Calculated properties

GeSi7O16 [P3_121], electrons; r2SCAN with spin–orbit coupling; Seebeck coefficient at 300 K (doping 1e+18 per cm³) -417 μV/K; Seebeck coefficient at 300 K (doping 1e+19 per cm³) -224 μV/K; Seebeck coefficient at 300 K (doping 1e+20 per cm³) -75 μV/K
C5H5Cs [Pnma], holes; HSE06 with spin–orbit coupling (remark: The holes are so heavy that they may hop rather than move in bands, which the calculation assumes); Seebeck coefficient at 300 K (doping 1e+18 per cm³) 800 μV/K; Seebeck coefficient at 300 K (doping 1e+19 per cm³) 602 μV/K; Seebeck coefficient at 300 K (doping 1e+20 per cm³) 403 μV/K; Seebeck coefficient at 300 K (doping 1e+21 per cm³) 204 μV/K